First-principles data

MoPtSe₂Te₂ [P3̄m1] by r2SCAN+rVV10 -> unit cell volume 144.1 Å³, number of atoms in the cell 6
BaSrMg₄As₄ (barium strontium magnesium arsenide) [C2/m] by WC -> unit cell volume 518.0 Å³, number of atoms in the cell 20
TiNbO4 [P-421m] by MACE-MPA-0 (machine-learned potential) -> unit cell volume (Z = 2) 138.3 Å³
SeAsPO₆F₂ [P3] by HSE06+D3 -> unit cell volume (Z = 1) 151.9 Å³
FrCsPtH₂ (francium cesium platinum hydride) [I4mm] by HSE06 hybrid DFT -> unit cell volume (10 atoms) 277.6 Å³
CdZnSe2 [R3m] by DFT (PBE) -> unit cell volume (hexagonal axes, 12 atoms) 317.6 Å³, volume per atom 26.46 Å³
Hf₃Pt intermetallic [Pm3̄n] by PET-MAD-S 1.6 (machine-learned potential) -> unit cell volume (8 atoms) 155.9 Å³
chalcopyrite AgInSe₂ [I4̄2d] by r2SCAN+rVV10 -> unit cell volume (16 atoms) 441.6 Å³